Calculated properties

At the PBEsol level, Y5Rh2O12 in C2/m, #12 shows a conventional cell volume of 488.5 Å³, a number of atoms in the cell of 38 and a volume per atom of 12.86 Å³.

According to r2SCAN+rVV10, Li2AgYBr6 in C2, #5 has a unit-cell volume of 530.8 Å³ and a number of atoms in the cell of 20.

According to r2SCAN+rVV10, La7Ru3 in Pnma has a cell volume (Z = 4) of 1162 Å³ and a volume per atom of 29.04 Å³.

At the PBEsol level, ZrMoTe8 in P422, #89 shows a volume of the unit cell of 287.3 Å³, a number of atoms in the cell of 10 and a volume per atom of 28.73 Å³.

At the PBE level, PbTaAsO6 in P312 shows a unit cell volume (Z = 1) of 127.9 Å³.

According to r2SCAN+U, Sr3Co2O6 in C2, #5 has a unit cell volume of 883.7 Å³ and a number of atoms in the cell of 66.

According to LDA, InGa2AlSe6 in R3 has a conventional cell volume (hexagonal axes) of 646.2 Å³ and a number of formula units Z of 3.

According to r2SCAN, Hf5ZrC5 in Cm, #8 has a unit-cell volume of 302.7 Å³ and a number of formula units Z of 2.

At the PBEsol level, ZrSc3In2Al2 in I4mm shows a cell volume (16 atoms) of 321.9 Å³.

At the r2SCAN+D4 level, Mo2O5Cl2 in C2 shows a unit cell volume (18 atoms) of 309.6 Å³.

According to r2SCAN, TlTa(BO3)2 in P-3, #147 has a cell volume (Z = 1) of 157.2 Å³.

At the PET-OMat-S (machine-learned potential) level, Y4SiGe3 in Cm shows a unit cell volume (16 atoms) of 361.8 Å³.

At the PET-MAD-S 1.6 (machine-learned potential) level, AgAu3Hg4Se3S in P1, #1 shows a volume of the conventional unit cell (12 atoms) of 316.6 Å³.

According to PBEsol, CoTiNi2Ge4 in Pm, #6 has a conventional cell volume (8 atoms) of 112.3 Å³.

At the HSE06 level, La2ZnPdO6 in R-3, #148 shows a unit cell volume (hexagonal axes, Z = 3) of 369.0 Å³.

According to PBEsol, KY2MnO5 in Immm, #71 has a unit-cell volume (18 atoms) of 237.6 Å³ and a volume per atom of 13.20 Å³.